Calculated properties

Formula	Symmetry	Case	Theory	Result
ScV2O6	Cm	temperature: 100	Boltzmann equation in r2SCAN+U	mean phonon Γ/ω at 100 K (r2SCAN+U BTE) 1.24 %; relative contribution of phonon coherences to the lattice thermal conductivity at 100 K (BTE, r2SCAN+U) 1.12 %
Zn2HfO4	C2/m	+0.5% biaxial strain in the (010) plane	HSE06	calculated bandgap energy 4.52 eV
Pd2CuAu	P4/mmm	-	PET-OMat-S (machine-learned potential)	mean atomic volume 15.1 Å3/atom
lead diselenite	P21/c	at 300 K	r²SCAN	Λ_median of heat-carrying phonons 9.5 nm; κ-weighted median phonon speed 1.5 km/s; median relaxation time of heat-carrying phonons 6.8 ps
BaCa3Si10O6N12	P1	n-type conduction	r2SCAN+SOC	Seebeck coefficient at 600 K and a carrier concentration of 1e+18 cm⁻³ -578 μV/K; Seebeck coefficient at 600 K and a carrier concentration of 1e+19 cm⁻³ -380 μV/K; Seebeck coefficient at 600 K and a carrier concentration of 1e+20 cm⁻³ -186 μV/K; Seebeck coefficient at 600 K and a carrier concentration of 1e+21 cm⁻³ -35 μV/K
Pt2Te3	R-3m	-	rev-vdW-DF2	density ρ 10.61 g/cm^3; signed distance to the hull of all other phases (positive above) -2 meV per atom; total DOS at the Fermi energy 0.29 per eV per atom
TmWO4Br	P-1	-	r²SCAN	K0 64 GPa
HfS2	Fd-3m	-	r²SCAN	longitudinal wave velocity of the polycrystalline aggregate 4.019 km/s; polycrystalline shear wave velocity 2.404 km/s; elastic Debye temperature θD 278.6 K